- La2HfO4 (P3m1): r2SCAN+rVV10 E_f -3.46 eV atom⁻¹
- Sr6AlFeO2 (Fm-3m): r²SCAN (remark: doubtful) E_f -1.01 eV atom⁻¹
- Ti5Sb (Cmmm): optB88-vdW (remark: doubtful: it includes the strain energy of another functional's geometry) E_f -0.20 eV atom⁻¹
- aragonite (calcium carbonate): HSE06 E_f -2.33 eV atom⁻¹ [measured: formation enthalpy -1207 kJ/mol (BaCO3 type, 298 K)]
- Ca2Rh4SnSb3 (P-4m2): r²SCAN E_f -0.74 eV atom⁻¹
- LaLuAg2O6 (R32): GGA-PBEsol E_f -1.72 eV atom⁻¹
- Mg3WAu12 (P4/mmm): HSE06 (remark: doubtful: it includes the strain energy of another functional's geometry) E_f -0.08 eV atom⁻¹
- Sr3CoC3N3 (P63/m): r2SCAN+rVV10 E_f -0.78 eV atom⁻¹